Computed values

- monoclinic LiBa2ReN4 (space group P21/m), 300 K: r²SCAN median phonon mean free path for heat conduction 26 nm, median velocity of the phonons responsible for heat conduction 2.1 km s⁻¹, median lifetime of the phonons responsible for heat conduction 11 ps
- monoclinic Ca2CoTeO6 (space group P21/c), 300 K: r2SCAN+U median phonon mean free path for heat conduction 24 nm, median velocity of the phonons responsible for heat conduction 3.4 km s⁻¹, median lifetime of the phonons responsible for heat conduction 6.4 ps
- KLuO2 (space group R-3m), at 300 K: r²SCAN median phonon mean free path for heat conduction 35 nm, median velocity of the phonons responsible for heat conduction 2.9 km s⁻¹, median lifetime of the phonons responsible for heat conduction 10 ps
- trigonal YSiBO5 (space group P31), 300 K: r²SCAN median phonon mean free path for heat conduction 18 nm, median velocity of the phonons responsible for heat conduction 3.8 km s⁻¹, median lifetime of the phonons responsible for heat conduction 5.2 ps
- rhombohedral Ni2FeAsO6 (space group R3), 600 K: r2SCAN+U median phonon mean free path for heat conduction 25 nm, median velocity of the phonons responsible for heat conduction 3.9 km s⁻¹, median lifetime of the phonons responsible for heat conduction 5.6 ps
- hexagonal Ca3(BO3)P (space group P63/mmc), 600 K: r²SCAN median phonon mean free path for heat conduction 7.2 nm, median velocity of the phonons responsible for heat conduction 3.5 km s⁻¹, median lifetime of the phonons responsible for heat conduction 2.1 ps
- monoclinic SrNiPuO6 (space group C2/c), 600 K: r2SCAN+U median phonon mean free path for heat conduction 12 nm, median velocity of the phonons responsible for heat conduction 2.4 km s⁻¹, median lifetime of the phonons responsible for heat conduction 4.8 ps
- tetragonal Nb3Au2 (space group I4/mmm), 600 K: r²SCAN median phonon mean free path for heat conduction 12 nm, median velocity of the phonons responsible for heat conduction 1.9 km s⁻¹, median lifetime of the phonons responsible for heat conduction 6.8 ps
- orthorhombic Sr3SiO (space group Pnma), 300 K: r2SCAN+rVV10 median phonon mean free path for heat conduction 7.7 nm, median velocity of the phonons responsible for heat conduction 2.1 km s⁻¹, median lifetime of the phonons responsible for heat conduction 4.5 ps
- trigonal RbMo(SO4)2 (space group P-3), 300 K: r2SCAN+U median phonon mean free path for heat conduction 5.8 nm, median velocity of the phonons responsible for heat conduction 2.3 km s⁻¹, median lifetime of the phonons responsible for heat conduction 2.6 ps
- hexagonal Mg2ZnBN3 (space group P63/mmc), 300 K: r²SCAN median phonon mean free path for heat conduction 47 nm, median velocity of the phonons responsible for heat conduction 3.4 km s⁻¹, median lifetime of the phonons responsible for heat conduction 13 ps
- tetragonal Ga2TeS4 (space group I4/m), 600 K: r2SCAN+rVV10 median phonon mean free path for heat conduction 33 nm, median velocity of the phonons responsible for heat conduction 2.3 km s⁻¹, median lifetime of the phonons responsible for heat conduction 12 ps
- rhombohedral La6UO12 (space group R-3), 300 K: r²SCAN median phonon mean free path for heat conduction 46 nm, median velocity of the phonons responsible for heat conduction 2.7 km s⁻¹, median lifetime of the phonons responsible for heat conduction 16 ps
- triclinic BaGa2SiSe6 (space group P1), 300 K: r2SCAN+rVV10 median phonon mean free path for heat conduction 17 nm, median velocity of the phonons responsible for heat conduction 1.9 km s⁻¹, median lifetime of the phonons responsible for heat conduction 8.2 ps
- triclinic CaAg2ZnF8 (space group P-1), 300 K: r²SCAN median phonon mean free path for heat conduction 1.6 nm, median velocity of the phonons responsible for heat conduction 2.0 km s⁻¹, median lifetime of the phonons responsible for heat conduction 0.83 ps
- monoclinic NbOBr2 (space group C2), 300 K: r2SCAN+rVV10 median phonon mean free path for heat conduction 23 nm, median velocity of the phonons responsible for heat conduction 3.0 km s⁻¹, median lifetime of the phonons responsible for heat conduction 8.8 ps
- orthorhombic SmF3 (space group Pnma), 600 K: r²SCAN median phonon mean free path for heat conduction 9.1 nm, median velocity of the phonons responsible for heat conduction 2.7 km s⁻¹, median lifetime of the phonons responsible for heat conduction 3.0 ps
- In3AsS3 (space group Cm), at 300 K: r2SCAN+rVV10 median phonon mean free path for heat conduction 29 nm, median velocity of the phonons responsible for heat conduction 1.7 km s⁻¹, median lifetime of the phonons responsible for heat conduction 18 ps
- double perovskite Ca2ScSbO6, 300 K: r²SCAN median phonon mean free path for heat conduction 44 nm, median velocity of the phonons responsible for heat conduction 3.9 km s⁻¹, median lifetime of the phonons responsible for heat conduction 9.1 ps
- monoclinic Rb2Si2S5 (space group C2/c), 300 K: r2SCAN+rVV10 median phonon mean free path for heat conduction 15 nm, median velocity of the phonons responsible for heat conduction 1.6 km s⁻¹, median lifetime of the phonons responsible for heat conduction 8.6 ps
- rhombohedral Mg4GeSi (space group R-3m), 600 K: r²SCAN median phonon mean free path for heat conduction 11 nm, median velocity of the phonons responsible for heat conduction 3.3 km s⁻¹, median lifetime of the phonons responsible for heat conduction 3.0 ps
- half-Heusler ZrPdSn, 300 K: r²SCAN median phonon mean free path for heat conduction 47 nm, median velocity of the phonons responsible for heat conduction 2.5 km s⁻¹, median lifetime of the phonons responsible for heat conduction 17 ps
- MnTa2O6 (space group P42/mnm), at 600 K: r2SCAN+U median phonon mean free path for heat conduction 7.7 nm, median velocity of the phonons responsible for heat conduction 2.8 km s⁻¹, median lifetime of the phonons responsible for heat conduction 2.6 ps
- tetragonal CuInSnSe4 (space group I-4), 600 K: r2SCAN+rVV10 median phonon mean free path for heat conduction 30 nm, median velocity of the phonons responsible for heat conduction 1.8 km s⁻¹, median lifetime of the phonons responsible for heat conduction 16 ps